lithium tetrachlorogallate (P21/c, No. 14) by r2SCAN meta-GGA -> specific heat capacity at constant volume cV (T = 298 K) 0.630 J/(g K)
ZrO2 (P42/nmc) by r2SCAN meta-GGA -> specific heat capacity at constant volume cV (T = 298 K) 0.459 J/(g K)
Mg2Si (Fm-3m) by r2SCAN meta-GGA -> specific heat capacity at constant volume cV (T = 298 K) 0.875 J/(g K)
Tl4ThTe4 (C2/m, No. 12) by r2SCAN+rVV10 -> specific heat capacity at constant volume cV (T = 298 K) 0.142 J/(g K)
ordered Hg0.5Cd0.5Te (P-4m2, No. 115) by r2SCAN+rVV10 -> specific heat capacity at constant volume cV (T = 298 K) 0.172 J/(g K)
quicklime (P63/mmc, No. 194) by r2SCAN meta-GGA -> specific heat capacity at constant volume cV (T = 298 K) 0.738 J/(g K)
MgFeGe2O6 (C2/c, No. 15) by r2SCAN+U -> specific heat capacity at constant volume cV (T = 298 K) 0.566 J/(g K)
CaFeGaO4 (Cmcm, No. 63) by r2SCAN+U -> specific heat capacity at constant volume cV (T = 298 K) 0.583 J/(g K)